{"formula": "Nb3ScS8", "sg": "P-3m1, no. 164", "xc": "DFT (r2SCAN)", "width of the transparency window above the lowest plasmon [eV]": 0.00, "photon-energy span of the hyperbolic band [eV]": 0.71, "C*ab": 4, "perceptual lightness L*": 64, "CIELAB red–green component": -1, "colour coordinate b*": 4}
{"formula": "BeCu", "sg": "Pm-3m, no. 221", "xc": "r²SCAN+rVV10", "width of the transparency window above the lowest plasmon [eV]": 0.00, "photon-energy span of the hyperbolic band [eV]": 0.00, "C*ab": 9, "perceptual lightness L*": 98, "CIELAB red–green component": -3, "colour coordinate b*": 9}
{"formula": "K2SbTe3", "sg": "P4/nmm, no. 129", "xc": "r²SCAN+rVV10", "width of the transparency window above the lowest plasmon [eV]": 0.10, "photon-energy span of the hyperbolic band [eV]": 3.90, "C*ab": 0.00, "perceptual lightness L*": 86, "CIELAB red–green component": 0.00, "colour coordinate b*": 0.00}
{"formula": "NiTe", "sg": "F-43m, no. 216", "xc": "r²SCAN+rVV10", "width of the transparency window above the lowest plasmon [eV]": 0.00, "photon-energy span of the hyperbolic band [eV]": 0.00, "C*ab": 5, "perceptual lightness L*": 84, "CIELAB red–green component": -2, "colour coordinate b*": 4}
{"formula": "Ti2BiNCl2", "sg": "P-3m1, no. 164", "xc": "DFT (r2SCAN)", "width of the transparency window above the lowest plasmon [eV]": 0.00, "photon-energy span of the hyperbolic band [eV]": 1.88, "C*ab": 21, "perceptual lightness L*": 82, "CIELAB red–green component": -5, "colour coordinate b*": 21}
{"formula": "IrLi4H4", "sg": "I4/m, no. 87", "xc": "r²SCAN+rVV10", "width of the transparency window above the lowest plasmon [eV]": 0.67, "photon-energy span of the hyperbolic band [eV]": 0.67, "C*ab": 19, "perceptual lightness L*": 62, "CIELAB red–green component": -7, "colour coordinate b*": 17}
{"formula": "Nb3AgS6", "sg": "P-62m, no. 189", "xc": "DFT (r2SCAN)", "width of the transparency window above the lowest plasmon [eV]": 0.57, "photon-energy span of the hyperbolic band [eV]": 0.25, "C*ab": 9, "perceptual lightness L*": 60, "CIELAB red–green component": 2, "colour coordinate b*": -9}
{"formula": "ZnCa2Te", "sg": "Fm-3m, no. 225", "xc": "r²SCAN+rVV10", "width of the transparency window above the lowest plasmon [eV]": 0.00, "photon-energy span of the hyperbolic band [eV]": 0.00, "C*ab": 25, "perceptual lightness L*": 72, "CIELAB red–green component": 10, "colour coordinate b*": 23}
{"formula": "SbI2F6", "sg": "Fmmm, no. 69", "xc": "DFT (r2SCAN)", "width of the transparency window above the lowest plasmon [eV]": 2.59, "photon-energy span of the hyperbolic band [eV]": 3.88, "C*ab": 3, "perceptual lightness L*": 67, "CIELAB red–green component": 1, "colour coordinate b*": 2}
{"formula": "YI", "sg": "R-3m, no. 166", "xc": "r²SCAN+rVV10", "width of the transparency window above the lowest plasmon [eV]": 0.35, "photon-energy span of the hyperbolic band [eV]": 0.04, "C*ab": 4, "perceptual lightness L*": 63, "CIELAB red–green component": -4, "colour coordinate b*": 2}
{"formula": "RbAuC4", "sg": "Pmma", "xc": "r²SCAN+rVV10", "width of the transparency window above the lowest plasmon [eV]": 0.00, "photon-energy span of the hyperbolic band [eV]": 0.91, "C*ab": 4, "perceptual lightness L*": 57, "CIELAB red–green component": 2, "colour coordinate b*": -3}